Simulation summary

compound  space group  case  theory  remark  result
GeO2  C2, no. 5  -  DFT (r2SCAN)  -  position of the strongest infrared absorption band 872 1/cm; maximum IR mode intensity 377 km/mol; total infrared intensity 1782 km/mol; frequency of the highest polar LO mode 983 1/cm
La2Ni4InP3  P-4m2, no. 115  -  DFT (r2SCAN)  -  ħω_p (intraband, unscreened) 3.65 eV; minimum unscreened plasma energy over polarizations 2.98 eV; lowest volume plasmon energy E_p 15.42 eV; solar absorptance α_s (opaque) 50 %; fraction of daylight transmitted by a 10-nm-thick film 31 %; spectral width of the hyperbolic regime 0.00 eV
BaTiO3(110) [P4mm] on a Bi2O2Se(103) [I4/mmm] substrate  -  -  r²SCAN+rVV10  -  W_sep 1.31 J m⁻²; minimum interfacial distance 1.85 angstrom; interfacial dipole shift -0.267 eV
47.7In2O3·38.5GeO2·6.2Al2O3·7.7SnO2 glass  -  -  r²SCAN+rVV10  a learned potential made the glass  dens. 6.055 g/cm^3; Young's modulus E 105.299 GPa; average cation coordination 5.350; average bond distance 2.054 angstrom; formation energy E_f -1.885 eV per atom
V5CrAl2  I4/mmm  -  DFT (r2SCAN)  -  magnitude of C_Q(Al) 4.02 MHz; highest-frequency Al NQR line 1.21 MHz
AgMo6Te6  C2/m, no. 12  -  r²SCAN+rVV10  -  elastic stiffness constant C11 45.6 GPa; elastic stiffness constant C12 12.8 GPa; elastic stiffness constant C13 14.9 GPa; elastic stiffness constant C22 211 GPa; elastic stiffness constant C23 19.6 GPa; elastic stiffness constant C33 63.7 GPa
ScCuIn  Pmma, no. 51  -  DFT (r2SCAN)  -  ħω_p (intraband, unscreened) 3.09 eV; minimum unscreened plasma energy over polarizations 1.30 eV; lowest volume plasmon energy E_p 12.73 eV; plasmonic quality factor −ε_1/ε_2 at 633 nm 0.14; solar absorptance α_s (opaque) 41 %; fraction of daylight transmitted by a 10-nm-thick film 25 %
RbTiBr3  P-1, no. 2  (001) surface plane, terminated by RbBr over 2 Br  r²SCAN+U+rVV10  -  average surface stress (f_xx + f_yy)/2 (positive in tension) 0.0 N/m
Li2BaAsP  I4mm, no. 107  -  PET-MAD-S 1.6 (machine-learned potential)  -  heat of formation -1.04 eV per atom
PtZn on CdS(0001)  -  -  r²SCAN with HSE06 band edges  this method failed its lab check  Schottky barrier Φ_n 0.31 eV; Schottky barrier Φ_p 1.86 eV
Cd2SnGeP4  I-4  -  r²SCANh  -  calculated minimum direct energy gap 1.53 eV; calculated band gap with SOC 1.53 eV; crystallographic density D_x 4.71 g/cm^3; energy above the convex hull of competing phases 4 meV per atom
Fe4Pt5Ga  P4/mmm, no. 123  -  DFT (r2SCAN)  metallic, and in good metals electrons carry most of the heat  Pugh ratio (K/G) 2.61; v_l 4.65 km s⁻¹; shear wave velocity 2.34 km s⁻¹; average sound velocity 2.63 km s⁻¹; T_Debye 324 K; theoretical minimum κ_L 0.89 W m⁻¹ K⁻¹